Calculated properties

crystal & space group & theory & nitrogen adsorption energy calculated with the RPBE functional [eV] \\
\hline
(010) Al2In3Sr3 surface & Cmcm & RPBE & -0.18 \\
(001) Br2CdO2Pb2 surface & C2/m & RPBE & 4.12 \\
(112) Al6NbTi surface & P4/mmm & RPBE & -1.29 \\
(100) Ge8V11 surface & Pnma & RPBE & -1.59 \\